DFT results

formula & space group & functional & result \\
\hline
Pb6Ba2Li & Fm-3m, #225 & r2SCAN & unit-cell volume 1165 Å³; number of formula units Z 4 \\
Ga3In2P4As & R3m, #160 & HSE06 & unit-cell volume (hexagonal axes) 689.4 Å³; number of formula units Z 3 \\
β-AlCo & - & OFR2 & unit-cell volume (2 atoms) 22.40 Å³ \\
GeSb2S2Te2 & Cm, #8 & PBEsol & unit-cell volume 784.4 Å³; number of formula units Z 4 \\
RuOF & P42/m, #84 & r2SCAN & unit-cell volume (12 atoms) 138.4 Å³ \\
NiAgY & Imma, #74 & r2SCAN+rVV10 & unit-cell volume 214.9 Å³; number of formula units Z 4 \\
CoCsCl3 & P63/mmc, #194 & r2SCAN+rVV10 & unit-cell volume (10 atoms) 261.3 Å³ \\
BaCuSnO4 & I4mm & PBEsol & unit-cell volume 189.2 Å³; number of formula units Z 2 \\
NbZrPbBaO6 & F-43m, #216 & MACE-MPA-0 (machine-learned potential) & unit-cell volume (40 atoms) 587.1 Å³; volume per atom 14.68 Å³ \\
Al2GaZnFe2 & Amm2, #38 & r2SCAN & unit-cell volume (Z = 2) 149.8 Å³ \\
PuAcN2I & P21/m, #11 & r2SCAN+rVV10 & unit-cell volume (Z = 2) 251.3 Å³; volume per atom 25.13 Å³ \\
CoNiLi2O4 & P2/m, #10 & r2SCAN+U & unit-cell volume (Z = 1) 65.36 Å³; volume per atom 8.170 Å³ \\
RhZr2 & Fddd, #70 & r2SCAN & unit-cell volume 951.4 Å³; number of formula units Z 16; volume per atom 19.82 Å³ \\
Ti2CaO5 & Pmmn, #59 & PBE & unit-cell volume 213.2 Å³; number of formula units Z 2; volume per atom 13.33 Å³ \\
IrCuAl4 & I422, #97 & PBEsol & unit-cell volume (12 atoms) 180.3 Å³ \\
Zn2CdSe3 & Cmc21 & r2SCAN+D4 & unit-cell volume (24 atoms) 583.7 Å³ \\